Calculated properties

orthorhombic BaAu2SiTe4 (I222, orthorhombic) was studied in r2SCAN+rVV10, where its E_above_hull equals 39 meV per atom, its cohesion energy equals 3.67 eV per atom, its density ρ equals 6.85 g/cm3 and its formation energy with SOC equals -0.561 eV per atom. LaSeF (P63/mmc) was studied in r2SCAN+rVV10, where its E_above_hull equals 135 meV per atom, its cohesion energy equals 5.85 eV per atom and its density ρ equals 5.23 g/cm3. PbRu2O6 (P-31m) was studied in DFT (r2SCAN), where its E_above_hull equals 0.0 meV per atom, its cohesion energy equals 4.78 eV per atom, its density ρ equals 6.90 g/cm3 and its formation energy with SOC equals -1.135 eV per atom. InRhCl6 (C2) was studied in r2SCAN+rVV10, where its E_above_hull equals 0.0 meV per atom, its cohesion energy equals 3.25 eV per atom and its density ρ equals 3.71 g/cm3.